Calculations on Ag1 In1 Mg1 Sr1 [No. 139] with MACE-MPA-0 (machine-learned potential) yield a unit cell volume of 422.8 Å³ and a number of atoms in the cell of 16.

With PBEsol, we obtain for tripotassium vanadate (K3VO4) [No. 121] a cell volume V (Z = 2) of 317.1 Å³ and a volume per atom of 19.82 Å³.

With r2SCAN, we obtain for CdZn7Te8 [P3m1] a cell volume of 470.7 Å³ and a number of formula units Z of 1.

Calculations on Ba1 Ge2 Ru2 [No. 139] with PBE yield a unit-cell volume of 214.8 Å³ and a number of atoms in the cell of 10.